Formula  Space group  Case  Method  Remark  Result  lab value
Mg₂PtIn  P6₃/mmc  -  DFT-r2SCAN  -  DOS at EF with SOC 0.32 per eV per atom  -
glassy 52.7Nb₂O₅·47.3TiO₂  -  -  r2SCAN with HSE06's shift  a learned potential made the glass  computed Tauc optical gap 4.119 eV; optical constant n at 633 nm 2.241  -
Lu₃AlO₆  Cmc2₁  300 K  DFT-r2SCAN  -  lattice thermal conductivity κL in the a direction 5.1 W/mK; κ_lat (b axis) 4.2 W/mK; lattice thermal conductivity along the c axis 6.6 W/mK  -
MgSe2O5  Pbcn  C on O's site, site 4c at 0 0.43 0.25, in the growth that favours it most  r2SCAN with HSE06 band edges  further charges may be stable  formation energy with the Fermi level at midgap 6.49 eV  -
AcOCl  P4/nmm  -  DFT-r2SCAN  -  ΔE_hull 0.0 meV/atom; cohesive energy of the solid 6.07 eV per atom; mass density 7.14 g/cc; ΔHf (incl. SOC) -3.513 eV per atom  density = 7.23 g/cm³ (tetragonal)
TaRh4Zn3  P4/mmm  -  DFT-r2SCAN  -  Ta 5d partial density of states at the Fermi level per eV per Ta atom 0.23; Rh 4d partial density of states at the Fermi level per eV per Rh atom 0.24; Zn 3d partial density of states at the Fermi level per eV per Zn atom 0.008  -
SrCu₆Ge₂  P4/mmm  -  DFT-r2SCAN  metallic, and in good metals electrons carry most of the heat  B/G 1.98; longitudinal acoustic velocity 4.60 km s⁻¹; sound velocity vT (shear mode) 2.53 km s⁻¹; mean sound velocity vm 2.82 km s⁻¹; Debye temperature 337 K; theoretical minimum κL 0.87 W/mK  -
ZnGaAlSe₄  I4̄  -  DFT-r2SCAN  -  first-order pressure coefficient of the electronic gap 72.4 meV/GPa; computed volume deformation potential of the band gap aV -3.23 eV; computed direct band gap deformation potential ∂Eg,dir/∂ln V -3.23 eV; B 44.6 GPa  -